First-principles data

ordered ZnTe₀.₇₅Se₀.₂₅ (Cm)
functional: GGA-PBEsol
polycrystalline P-wave velocity: 2.826 km s⁻¹
shear sound speed (polycrystalline): 1.313 km s⁻¹
θD^el: 139.5 K

Sc₅GeSeS₄ (C2/m)
functional: GGA-PBEsol
polycrystalline P-wave velocity: 6.302 km s⁻¹
shear sound speed (polycrystalline): 3.765 km s⁻¹
θD^el: 461.0 K

Rh₃HfB (Pm3̄m)
functional: r²SCAN
polycrystalline P-wave velocity: 5.713 km s⁻¹
shear sound speed (polycrystalline): 3.042 km s⁻¹
θD^el: 422.6 K

YAcRb₂TeS₃ (Pm)
functional: GGA-PBEsol
polycrystalline P-wave velocity: 3.664 km s⁻¹
shear sound speed (polycrystalline): 2.111 km s⁻¹
θD^el: 220.8 K

half-Heusler AlLiGe
functional: GGA-PBEsol
polycrystalline P-wave velocity: 6.173 km s⁻¹
shear sound speed (polycrystalline): 3.885 km s⁻¹
θD^el: 489.7 K

ZnMg₃Ni₆W₂ (I4mm)
functional: GGA-PBEsol
polycrystalline P-wave velocity: 5.234 km s⁻¹
shear sound speed (polycrystalline): 2.888 km s⁻¹
θD^el: 408.5 K

Al₂AgNi (Fm3̄m)
functional: PET-OMat-S (machine-learned potential)
polycrystalline P-wave velocity: 5.189 km s⁻¹
shear sound speed (polycrystalline): 2.329 km s⁻¹
θD^el: 323.7 K

Na2HgTe (Fm-3m)
functional: PET-OMat-S (machine-learned potential)
polycrystalline P-wave velocity: 2.560 km s⁻¹
shear sound speed (polycrystalline): 1.446 km s⁻¹
θD^el: 157.3 K

AgCuMo₈ (P1̄)
functional: GGA-PBEsol
polycrystalline P-wave velocity: 5.737 km s⁻¹
shear sound speed (polycrystalline): 2.661 km s⁻¹
θD^el: 360.3 K

Nb₃Ti (Fm3̄m)
functional: PET-OMAD-S (machine-learned potential)
polycrystalline P-wave velocity: 4.450 km s⁻¹
shear sound speed (polycrystalline): 1.494 km s⁻¹
θD^el: 196.0 K
expt.: Ti0.25Nb0.75 (alloy, Im-3m): Debye temperature 265 K (calorimetric, low-temperature specific heat)

Zn₇Rh (Fm3̄m)
functional: SG4
polycrystalline P-wave velocity: 4.653 km s⁻¹
shear sound speed (polycrystalline): 2.286 km s⁻¹
θD^el: 320.1 K

WS₃ (Pm3̄m)
functional: PET-OMAD-S (machine-learned potential)
polycrystalline P-wave velocity: 5.704 km s⁻¹
shear sound speed (polycrystalline): 2.877 km s⁻¹
θD^el: 328.5 K

AlSrO₃ (Pm3̄m)
functional: MACE-MPA-0 (machine-learned potential)
polycrystalline P-wave velocity: 6.787 km s⁻¹
shear sound speed (polycrystalline): 3.554 km s⁻¹
θD^el: 524.3 K

Na2LiAg2AuC6 (C2)
functional: HSE
polycrystalline P-wave velocity: 3.881 km s⁻¹
shear sound speed (polycrystalline): 2.067 km s⁻¹
θD^el: 251.8 K

HgCa₃F₈ (Pm3̄m)
functional: r²SCAN
polycrystalline P-wave velocity: 5.504 km s⁻¹
shear sound speed (polycrystalline): 2.804 km s⁻¹
θD^el: 390.5 K

Ag7Si (Fm-3m)
functional: GFN1-xTB (tight binding)
polycrystalline P-wave velocity: 3.974 km s⁻¹
shear sound speed (polycrystalline): 1.449 km s⁻¹
θD^el: 185.7 K

MgSrBa₂ (F4̄3m)
functional: HSE
polycrystalline P-wave velocity: 2.563 km s⁻¹
shear sound speed (polycrystalline): 1.522 km s⁻¹
θD^el: 137.6 K